Simulation summary

Task: estimate the DFT-r2SCAN result for neutral oxygen at an interstitial site in Ag12CuIn3 (P4/mmm) (periodic cell with 32 atoms).
Answer: largest shift of a host atom 0.289 Å

Task: estimate the DFT-r2SCAN result for neutral oxygen at an interstitial site in RuNi3Si4 (R3) (periodic cell with 32 atoms).
Answer: largest shift of a host atom 0.453 Å

Q: What does DFT-r2SCAN give for neutral interstitial gold in AuAg4In7 (Amm2) (periodic cell with 24 atoms)?
A: The largest shift of a host atom is 0.620 Å.